Calculated properties

Y3Pd4 (space group R-3)
functional: r²SCAN
resistivity–mean free path product along the worst axis: 27.7 ×10⁻¹⁶ Ω m²

Li<sub>3</sub>Cr<sub>2</sub>PaTe<sub>6</sub> (space group No. 12)
functional: r2SCAN+rVV10
resistivity–mean free path product along the worst axis: 262 ×10⁻¹⁶ Ω m²
spin polarization of the current: 100 %

La4AsS3 (space group I4/mmm)
functional: r2SCAN+rVV10
resistivity–mean free path product along the worst axis: 16.6 ×10⁻¹⁶ Ω m²

Bi<sub>4</sub>As<sub>3</sub>Se (space group No. 6)
functional: r2SCAN+rVV10
resistivity–mean free path product along the worst axis: 30.0 ×10⁻¹⁶ Ω m²

BiScSe2 (space group R-3m)
functional: r2SCAN+rVV10
resistivity–mean free path product along the worst axis: 944 ×10⁻¹⁶ Ω m²

TiPd2 (space group I4/mmm)
functional: r²SCAN
resistivity–mean free path product along the worst axis: 22.2 ×10⁻¹⁶ Ω m²

Y<sub>4</sub>Pd<sub>3</sub>Ga (space group No. 25)
functional: r²SCAN
resistivity–mean free path product along the worst axis: 46.9 ×10⁻¹⁶ Ω m²

Ba2Pd3CuGe4 (space group P-4m2)
functional: r²SCAN
resistivity–mean free path product along the worst axis: 39.5 ×10⁻¹⁶ Ω m²

HfFeCo<sub>2</sub>B (space group No. 123)
functional: r²SCAN
resistivity–mean free path product along the worst axis: 26.8 ×10⁻¹⁶ Ω m²
spin polarization of the current: -10 %

TiPt<sub>2</sub>Ga<sub>2</sub> (space group No. 59)
functional: r²SCAN
resistivity–mean free path product along the worst axis: 57.7 ×10⁻¹⁶ Ω m²

La<sub>4</sub>IrSn<sub>8</sub> (space group No. 25)
functional: r²SCAN
resistivity–mean free path product along the worst axis: 98.6 ×10⁻¹⁶ Ω m²

Ca<sub>2</sub>PdInO<sub>6</sub> (space group No. 14)
functional: r²SCAN
resistivity–mean free path product along the worst axis: 52.9 ×10⁻¹⁶ Ω m²
spin polarization of the current: -94 %

Rh2SnSb (space group Pmn21)
functional: r²SCAN
resistivity–mean free path product along the worst axis: 65.6 ×10⁻¹⁶ Ω m²

NdCr<sub>2</sub>B<sub>6</sub> (space group No. 71)
functional: r²SCAN
resistivity–mean free path product along the worst axis: 24.4 ×10⁻¹⁶ Ω m²

VFe<sub>2</sub> (space group No. 139)
functional: r²SCAN
resistivity–mean free path product along the worst axis: 14.4 ×10⁻¹⁶ Ω m²
spin polarization of the current: 15 %

Mg<sub>2</sub>Zn<sub>2</sub>Ga (space group No. 71)
functional: r²SCAN
resistivity–mean free path product along the worst axis: 13.9 ×10⁻¹⁶ Ω m²

Sc<sub>4</sub>RhZn<sub>3</sub> (space group No. 47)
functional: r²SCAN
resistivity–mean free path product along the worst axis: 15.5 ×10⁻¹⁶ Ω m²

NiPt<sub>5</sub>Se<sub>12</sub> (space group No. 12)
functional: r2SCAN+rVV10
resistivity–mean free path product along the worst axis: 289 ×10⁻¹⁶ Ω m²

La3P2Te (space group Immm)
functional: r2SCAN+rVV10
resistivity–mean free path product along the worst axis: 31.3 ×10⁻¹⁶ Ω m²

HfFeB<sub>4</sub> (space group No. 65)
functional: r²SCAN
resistivity–mean free path product along the worst axis: 32.5 ×10⁻¹⁶ Ω m²

MgHfCo<sub>2</sub> (space group No. 123)
functional: r²SCAN
resistivity–mean free path product along the worst axis: 45.1 ×10⁻¹⁶ Ω m²

Ba<sub>2</sub>RhSn<sub>2</sub> (space group No. 12)
functional: r²SCAN
resistivity–mean free path product along the worst axis: 75.8 ×10⁻¹⁶ Ω m²

FeCo<sub>6</sub>Ga (space group No. 187)
functional: r²SCAN
resistivity–mean free path product along the worst axis: 10.4 ×10⁻¹⁶ Ω m²
spin polarization of the current: 73 %

La2Ir3AuAs4 (space group P-4m2)
functional: r²SCAN
resistivity–mean free path product along the worst axis: 32.8 ×10⁻¹⁶ Ω m²
spin polarization of the current: 10 %